r2SCAN meta-GGA run on Pt2Sr3(10-11) slab (R-3) finished: energy of oxygen adsorption with the regularized-restored SCAN (r²SCAN) functional = -1.84 eV, *CO adsorption energy ΔE from r2SCAN = -1.23 eV, atomic oxygen adsorption energy minus CO adsorption energy from the r²SCAN meta-GGA = -0.604 eV